DFT results

| formula | space group | functional | remark | total magnetic moment [μB per formula unit] |
|---|---|---|---|---|
| NiZnO2 | R-3m, no. 166 | rev-vdW-DF2 | other calculations of this phase find no net moment | 1.65 |
| Tl2FeGeTe4 | I-42m, no. 121 | GGA-PBEsol | - | 0.00 |
| CsPaAs2 | P6_3/mmc, no. 194 | r²SCAN | - | 0.00 |
| La2Ga2VO7Br | P4bm, no. 100 | r2SCAN+U | - | 0.00 |
| AuI | I41/amd | r2SCAN+rVV10 | - | 0.00 |
| Mn2Hg5 | P4/mbm | r²SCAN | - | 0.00 |
| Ca6Sn2ON | Fm-3m, no. 225 | r²SCAN | - | 0.00 |
| CaMgSi | P4/nmm, no. 129 | r²SCAN | - | 0.00 |
| LiSbS2 | R-3, no. 148 | r2SCAN+rVV10 | - | 0.00 |
| MoReSn2Te8 | P3m1, no. 156 | rev-vdW-DF2 | - | 0.24 |
| ScRuRhSb | P4/nmm, no. 129 | r²SCAN | - | 0.00 |
| Bi2CoMnO6 | C2/c, no. 15 | r2SCAN+U | - | 6.0 |